Simulation summary

With r2SCAN, we obtain for Mo1 O6 Te1 Zn1 (P21212, #18) a cell volume V (Z = 2) of 238.0 Å³ and a volume per atom of 13.22 Å³.

Calculations on Mo2 Ti3 (R-3m, #166) with r2SCAN yield a unit cell volume (hexagonal axes, Z = 3) of 242.9 Å³ and a volume per atom of 16.20 Å³.

Calculations on calcium antimonide (Pnma, #62) with r2SCAN yield a conventional cell volume of 650.6 Å³ and a number of atoms in the cell of 20.

Calculations on lead selenide (Cmcm, #63) with GFN1-xTB (tight binding) (remark: doubtful: it relaxed to a cell whose proportions differ from the given one's by over 8%) yield a volume of the unit cell of 207.4 Å³ and a number of formula units Z of 4.

Calculations on Ag1 Bi3 Pd4 Sr2 (P-4m2, #115) with r²SCAN+rVV10 yield a unit cell volume of 240.2 Å³, a number of formula units Z of 1 and a volume per atom of 24.02 Å³.

With SevenNet-0 (machine-learned potential), we obtain for Li2 O6 P1 Ta1 (R-3, #148) a unit cell volume (hexagonal axes, Z = 3) of 273.3 Å³ and a volume per atom of 9.110 Å³.

Calculations on Al16 Pd7 Sc6 (Fm-3m, #225) with r²SCAN+rVV10 yield a volume of the conventional unit cell of 1899 Å³ and a number of formula units Z of 4.

With r²SCAN+rVV10, we obtain for Au2 Zn3 (P-3m1, #164) a unit-cell volume (5 atoms) of 84.60 Å³.

Calculations on Ag2 Mg1 (P63/mmc, #194) with optB88-vdW yield a unit cell volume (12 atoms) of 240.4 Å³.

With r²SCAN+rVV10, we obtain for Al2 Mg2 Sb1 Se5 (R-3m, #166) a unit cell volume (hexagonal axes) of 1474 Å³ and a number of formula units Z of 6.

Calculations on Al4 O15 Sr6 Y2 (C2, #5) with r²SCAN+rVV10 yield a unit-cell volume of 766.8 Å³ and a number of formula units Z of 2.

With GAM, we obtain for As2 Cu1 K5 (R-3m, #166) a unit-cell volume (hexagonal axes) of 816.1 Å³ and a number of formula units Z of 3.

Calculations on Au4 Br1 Cl2 N3 (C2, #5) with PBE yield a unit cell volume (Z = 2) of 400.4 Å³ and a volume per atom of 20.02 Å³.

Calculations on Cs1 Cu1 S1 (Cmcm, #63) with PBEsol yield a unit cell volume (Z = 4) of 389.6 Å³.

With MACE-MPA-0 (machine-learned potential), we obtain for Co4 Mn1 (I4/m, #87) a cell volume of 111.9 Å³ and a number of atoms in the cell of 10.

With HSEsol, we obtain for Cd1 Mg3 S4 (R-3m, #166) a conventional cell volume (hexagonal axes) of 428.6 Å³ and a number of formula units Z of 3.